DFT results

Q: What does r2SCAN give for In2TeSe4 in I4/m?
A: The slope of the CB edge energy vs. temperature at room temperature in a fixed cell is -0.42 meV/K, the fixed-lattice zero-point renormalisation of the conduction band edge is -45 meV and the phonon-induced CBM shift at room temperature in a fixed cell is -145 meV.

Q: What does r2SCAN give for CdZn4Se4S in Imm2?
A: The VBM shift per unit temperature at room temperature excluding lattice expansion is 0.17 meV/K, the VBM ZPR (fixed lattice) is 42 meV and the VBM renormalization at room temperature without thermal expansion is 79 meV.

Task: estimate the r2SCAN result for α-boron in R-3m.
Answer: slope of the CB edge energy vs. temperature at room temperature in a fixed cell -0.19 meV/K, fixed-lattice zero-point renormalisation of the conduction band edge -156 meV and phonon-induced CBM shift at room temperature in a fixed cell -180 meV

Task: estimate the r2SCAN result for BaAuSeF in Cmme.
Answer: VBM shift per unit temperature at room temperature excluding lattice expansion 0.00 meV/K, VBM ZPR (fixed lattice) 46 meV and VBM renormalization at room temperature without thermal expansion 38 meV

Q: What does r2SCAN give for Mg3V2O8 (magnesium orthovanadate) in Cmce?
A: The VBM shift per unit temperature at room temperature excluding lattice expansion is 0.39 meV/K, the VBM ZPR (fixed lattice) is 359 meV and the VBM renormalization at room temperature without thermal expansion is 416 meV.